Simulation summary

| Crystal | Symmetry | Functional | Result |
|---|---|---|---|
| β-dicalcium silicate | - | r2SCAN+SOC | valence-band spin splitting Δ_v 0.00 meV; valence-band spin-splitting constant 0.00 eV Å; conduction band spin-splitting energy 0.00 meV; spin-splitting coefficient α_CB 0.00 eV Å |
| ScAlSe3 | Ama2 | r2SCAN+SOC | valence-band spin splitting Δ_v 0.00 meV; valence-band spin-splitting constant 0.06 eV Å; conduction band spin-splitting energy 0.00 meV |
| CaCO3-IIIb | P-1 | r2SCAN+SOC | valence-band spin splitting Δ_v 0.00 meV; valence-band spin-splitting constant 0.00 eV Å; conduction band spin-splitting energy 0.00 meV; spin-splitting coefficient α_CB 0.00 eV Å |
| germanium diselenide | Ibam | r2SCAN+SOC | valence-band spin splitting Δ_v 0.00 meV; valence-band spin-splitting constant 0.00 eV Å; conduction band spin-splitting energy 0.00 meV; spin-splitting coefficient α_CB 0.00 eV Å |
| Mg3Ti2O7 | Cmc21 | r2SCAN+SOC | valence-band spin splitting Δ_v 0.00 meV; conduction band spin-splitting energy 10 meV |
| silicon monotelluride | Cmc2_1 | r2SCAN+SOC | valence-band spin splitting Δ_v 69 meV; conduction band spin-splitting energy 35 meV; spin-splitting coefficient α_CB 0.32 eV Å |
| C7H10ClN3O3S | P-1 | r2SCAN+SOC | valence-band spin splitting Δ_v 0.00 meV; valence-band spin-splitting constant 0.00 eV Å; conduction band spin-splitting energy 0.00 meV; spin-splitting coefficient α_CB 0.00 eV Å |
| Bi4B6O15 | C2/c | r2SCAN+SOC | valence-band spin splitting Δ_v 0.00 meV; valence-band spin-splitting constant 0.00 eV Å; conduction band spin-splitting energy 0.00 meV; spin-splitting coefficient α_CB 0.00 eV Å |
| Sr2IBrF2 | P4mm | r2SCAN+SOC | valence-band spin splitting Δ_v 0.00 meV; conduction band spin-splitting energy 0.00 meV |
| RbMo2O2F9 | P2/c | r2SCAN+SOC | valence-band spin splitting Δ_v 0.00 meV; valence-band spin-splitting constant 0.00 eV Å; conduction band spin-splitting energy 0.00 meV; spin-splitting coefficient α_CB 0.00 eV Å |
| gallium molybdate | Pbcn | r2SCAN+SOC | valence-band spin splitting Δ_v 0.00 meV; valence-band spin-splitting constant 0.00 eV Å; conduction band spin-splitting energy 0.00 meV; spin-splitting coefficient α_CB 0.00 eV Å |
| AgBe4SbO7 | P63mc | r2SCAN+SOC | valence-band spin splitting Δ_v 0.00 meV; conduction band spin-splitting energy 0.00 meV |
| Sb3O6TeCl | Cm | r2SCAN+SOC | valence-band spin splitting Δ_v 0.00 meV; conduction band spin-splitting energy 260 meV |
| Li2SrCeF8 | I-4 | r2SCAN+SOC | valence-band spin splitting Δ_v 18 meV; conduction band spin-splitting energy 10 meV |
| PdC10N2H8I2Cl2 | P-1 | r2SCAN+SOC | valence-band spin splitting Δ_v 0.00 meV; valence-band spin-splitting constant 0.00 eV Å; conduction band spin-splitting energy 0.00 meV; spin-splitting coefficient α_CB 0.00 eV Å |
| La11Mn3C18 | R-3 | r2SCAN+SOC | valence-band spin splitting Δ_v 0.00 meV; valence-band spin-splitting constant 0.00 eV Å; conduction band spin-splitting energy 0.00 meV; spin-splitting coefficient α_CB 0.00 eV Å |
| C10H11ClO3 | Cc | r2SCAN+SOC | valence-band spin splitting Δ_v 0.00 meV; conduction band spin-splitting energy 0.00 meV |
| Ag2AlSbSe4 | P1 | r2SCAN+SOC | valence-band spin splitting Δ_v 88 meV; conduction band spin-splitting energy 20 meV; spin-splitting coefficient α_CB 0.27 eV Å |
| C8H7N3S2 | P212121 | r2SCAN+SOC | valence-band spin splitting Δ_v 0.00 meV; conduction band spin-splitting energy 0.00 meV |
| Na3H5Se4O16 | P-1 | r2SCAN+SOC | valence-band spin splitting Δ_v 0.00 meV; valence-band spin-splitting constant 0.00 eV Å; conduction band spin-splitting energy 0.00 meV; spin-splitting coefficient α_CB 0.00 eV Å |
| Li2Ba2CeSe5 | C2/m | r2SCAN+SOC | valence-band spin splitting Δ_v 0.00 meV; valence-band spin-splitting constant 0.00 eV Å; conduction band spin-splitting energy 0.00 meV; spin-splitting coefficient α_CB 0.00 eV Å |
| CeThN3H | P3m1 | r2SCAN+SOC | valence-band spin splitting Δ_v 39 meV; conduction band spin-splitting energy 36 meV |
| Mg2GaVO6 | R3 | r2SCAN+SOC | valence-band spin splitting Δ_v 20 meV; conduction band spin-splitting energy 0.00 meV |
| AcHAt2 | R3m | r2SCAN+SOC | valence-band spin splitting Δ_v 4 meV; valence-band spin-splitting constant 0.08 eV Å; conduction band spin-splitting energy 0.00 meV |